Calculated properties

formula; symmetry; case; functional; remark; result
TiCr2B4; Immm; -; r²SCAN; -; crystallographic density Dx 5.43 g cm⁻³
amorphous aluminum silicon oxynitride (Al₀.₅Si₀.₅O₁.₁₀₅N₀.₄₃); -; -; r2SCAN+rVV10; a learned potential made the glass; "dens. 2.886 g cm⁻³; elastic modulus 149.147 GPa; ⟨CN_cation⟩ 4.191; mean bond length ⟨d⟩ 1.756 Å; energy of formation from the elements -2.481 eV/atom"
Sc₂MgN; R3̄m; -; r²SCAN; -; "crystallographic density Dx 3.01 g cm⁻³; signed distance to the hull of all other phases (positive above) 34 meV/atom; cohesive energy Ec 4.72 eV/atom; density of states at the Fermi level 0.48 per eV per atom"
Ti₃TaS₆; R3̄; -; r²SCAN; -; "crystallographic density Dx 4.84 g cm⁻³; signed distance to the hull of all other phases (positive above) 67 meV/atom; cohesive energy Ec 5.47 eV/atom; density of states at the Fermi level 0.53 per eV per atom"
Cu₁₅Be; Im3̄m; -; r²SCAN; -; "crystallographic density Dx 8.87 g cm⁻³; cohesive energy Ec 3.89 eV/atom; density of states at the Fermi level 0.274 per eV per atom"
Ir₂MoO₆; P4₂/mnm; -; r²SCAN; -; "crystallographic density Dx 9.78 g cm⁻³; signed distance to the hull of all other phases (positive above) 62 meV/atom; cohesive energy Ec 5.41 eV/atom; density of states at the Fermi level 0.19 per eV per atom"
a-Ga₀.₆₁In₀.₁₅Zn₀.₁₃Si₀.₁₁Ox; -; -; r2SCAN+rVV10; a learned potential made the glass; "dens. 5.138 g cm⁻³; elastic modulus 99.151 GPa; ⟨CN_cation⟩ 4.536; mean bond length ⟨d⟩ 1.915 Å; energy of formation from the elements -2.042 eV/atom"
Ba₃Y₄O₉; R32; -; r²SCAN; -; "crystallographic density Dx 5.55 g cm⁻³; signed distance to the hull of all other phases (positive above) 24 meV/atom; cohesive energy Ec 6.47 eV/atom"
CoAuF₅; C2/c; -; r2SCAN+U; elastically unstable; crystallographic density Dx 5.91 g cm⁻³
Mg₂ZnP₂; P3m1; -; LAK; -; "crystallographic density Dx 3.16 g cm⁻³; signed distance to the hull of all other phases (positive above) 41 meV/atom"
Na2Fe2OTe2; I4/mmm; -; r²SCAN; -; "crystallographic density Dx 5.067 g cm⁻³; average nearest-neighbor distance ⟨dNN⟩ 2.475 Å; cell parameter a 4.248 Å; length of lattice vector c 15.58 Å; mean bond length between the Te site and its 9 nearest neighbours 3.008 Å"
ThMn₂GaSi; I4mm; -; r²SCAN; -; "crystallographic density Dx 7.91 g cm⁻³; cohesive energy Ec 4.51 eV/atom; density of states at the Fermi level 0.511 per eV per atom"
Yb₂ScNbO₆; Fm3̄m; -; r²SCAN; -; crystallographic density Dx 7.52 g cm⁻³
a-S₀.₅₆As₀.₂₁Se₀.₁₄Sb₀.₀₉; -; -; a learned potential; -; "dens. 3.325 g cm⁻³; number density n 35.948 atoms/nm³"
RbK4Ba; P-3m1; -; revTPSS; -; "crystallographic density Dx 1.40 g cm⁻³; density of states at the Fermi level 1.01 per eV per atom"
a-Al₀.₇Mg₀.₂₄La₀.₀₆Ox; -; -; r2SCAN+rVV10; a learned potential made the glass; mass density ρm 3.38 g cm⁻³
IrPdB; Fdd2; -; r²SCAN; -; "crystallographic density Dx 13.83 g cm⁻³; signed distance to the hull of all other phases (positive above) -52 meV/atom; cohesive energy Ec 6.11 eV/atom; density of states at the Fermi level 0.41 per eV per atom"
Al2Si2Te7; C2; -; r²SCAN; -; "crystallographic density Dx 4.50 g cm⁻³; signed distance to the hull of all other phases (positive above) 39 meV/atom; cohesive energy Ec 3.22 eV/atom"
a-Zn₀.₃₉Al₀.₂₃Sn₀.₂₁In₀.₁₇Ox; -; -; r2SCAN+rVV10; a learned potential made the glass; "dens. 5.633 g cm⁻³; elastic modulus 119 GPa; ⟨CN_cation⟩ 4.90; mean bond length ⟨d⟩ 2.005 Å; energy of formation from the elements -2.04 eV/atom"
GdCoAl₄; Cmcm; -; GGA-PBEsol; -; "crystallographic density Dx 5.309 g cm⁻³; average nearest-neighbor distance ⟨dNN⟩ 2.527 Å; cell parameter a 4.036 Å; cell parameter along the b axis 15.47 Å; length of lattice vector c 6.493 Å; mean bond length between the Gd site and its 15 nearest neighbours 3.146 Å"
W₂As₃; C2/m; NM calculation; r2SCAN+rVV10; -; "crystallographic density Dx 11.21 g cm⁻³; cohesive energy Ec 5.25 eV/atom; density of states at the Fermi level 0.201 per eV per atom"
RbAuAl₂Te₄; P2/m; -; r²SCAN; -; "crystallographic density Dx 4.29 g cm⁻³; signed distance to the hull of all other phases (positive above) 65 meV/atom; cohesive energy Ec 3.18 eV/atom"
W₄Cr; R3̄m; -; r²SCAN; -; "crystallographic density Dx 17.31 g cm⁻³; signed distance to the hull of all other phases (positive above) 113 meV/atom; cohesive energy Ec 6.96 eV/atom; density of states at the Fermi level 0.45 per eV per atom"
MoRe₃CN; P3m1; -; r²SCAN; -; "crystallographic density Dx 16.25 g cm⁻³; signed distance to the hull of all other phases (positive above) 59 meV/atom; cohesive energy Ec 6.95 eV/atom; density of states at the Fermi level 0.28 per eV per atom"